Computed values

When Pm-3m YAg (100) on top of I4_1md NbP (001) is calculated with r²SCAN+rVV10, the minimum distance across the interface d_min is 3.01 Å.

When the (10-10) surface of Au2SnSb (R-3m) (11.7 Å film) is calculated with DFT (r2SCAN) (remark: doubtful: the cell, or its vacuum, may be too small for this result), the E_surf is 0.67 J m-2.

We ran DFT (PBEsol) on L12 Ni3Si and found that its V/N is 10.4 Å³ per atom.

We ran hybrid DFT (HSE06) on Rb2USi3O9 (P6_3/m) and found that its size of the largest magnetic moment inside any uranium atomic sphere is 1.69 Bohr magnetons.

We ran DFT (PBEsol) on La6MoO12 (R-3) and found that its ΔHf is -3.24 eV atom⁻¹.

When Nb2O3 (R-3) is calculated with r²SCAN with spin–orbit coupling (remark: The undoped crystal's own electrons and holes change the coefficient by 10 μV/K or more up to 10¹⁸ per cm³ at 300 K, up to 10²⁰ at 600 K and up to 10²⁰ at 900 K, and the second set's often at heavier doping and lower temperature too. Those values hang on the gap, and on giving electrons and holes the same relaxation time. r2SCAN usually makes a gap too narrow. HSE06 gives these bands a gap of 0.49 eV), the Seebeck coefficient along a at zero doping and T = 300 K is 287 μV/K, the Seebeck coefficient along a at zero doping and T = 600 K is 176 μV/K, the Seebeck coefficient along a at zero doping and T = 900 K is 123 μV/K, the intrinsic Scc(300 K) is 278 μV/K, the intrinsic Scc(600 K) is 191 μV/K and the intrinsic Scc(900 K) is 161 μV/K.

We ran DFT (r2SCAN) on SrMg6Zn6 (Immm) and found that its volume-normalised absorption cross-section of a small spherical particle in water over 400–700 nm is 9.6 μm²/μm³ and its volume-normalised absorption cross-section of a small spherical particle in water over 700–1350 nm is 2.4 μm²/μm³.

We ran MACE-MPA-0+D3(BJ) (machine-learned potential) on K2GaInO4 (P2/m) (remark: without LO-TO splitting) and found that its highest Γ-point phonon frequency is 514 cm-1.

We ran r²SCAN+rVV10 on Sr2YbSbBr3 (P4/mmm) and found that its E(VB) − E(VB−1) is 0.00 eV.

We ran HSE06 with spin–orbit coupling on electrons in BiCuZrS4 (Imma) and found that its Seebeck coefficient at 600 K and a carrier concentration of 1e+18 cm⁻³ is -513 μV/K, its Seebeck coefficient at 600 K and a carrier concentration of 1e+19 cm⁻³ is -320 μV/K, its Seebeck coefficient at 600 K and a carrier concentration of 1e+20 cm⁻³ is -160 μV/K and its Seebeck coefficient at 600 K and a carrier concentration of 1e+21 cm⁻³ is -46 μV/K.

We ran dielectric-dependent hybrid r²SCAN on Ge (Fd-3m) and found that its computed fundamental gap including SOC is 0.64 eV.

We ran r²SCAN+D3(BJ)-ATM on Ca2SiO4 (P2_1/m) and found that its lowest zone-centre optic mode frequency (negative when imaginary) is -88.41 cm-1, its average high-frequency dielectric constant is 2.981 and its long-wavelength refractive index n∞ averaged over polarisation directions is 1.726. In the lab, Ca2SiO4 (larnite) shows a refractive index of 1.715 (at 589 nm, single tabulated value).

When In4AsP3 (Pm-3m) (+2% uniaxial strain along [110]) is calculated with DFT (r2SCAN) (remark: without LO-TO splitting), the highest Γ-point phonon frequency is 248 cm-1.

When Ag2B (P6_3/mmc) is calculated with hybrid DFT (HSE06), the V/N is 14.3 Å³ per atom.

When Fr2AsCl5 (I4mm) is calculated with r²SCAN+rVV10, the energy above hull (E_hull) is 40 meV per atom, the volumetric mass density is 4.15 g cm⁻³ and the energy of formation including the spin-orbit interaction is -1.623 eV atom⁻¹.

We ran DFT (PBEsol) on TiRu7 (P-6m2) and found that its lowest zone-centre optic mode frequency (negative when imaginary) is -77.21 cm-1.